Calculations on CaAs in P-62m with r2SCAN+rVV10 yield a B/G of 1.56, a speed of sound (longitudinal) of 5.12 km/s, a transverse acoustic velocity of 3.01 km/s, a Debye velocity of 3.34 km/s, a Debye temperature θ<sub>D</sub> of 335 K and a minimal lattice thermal conductivity (k<sub>min</sub>) of 0.71 W/(m·K).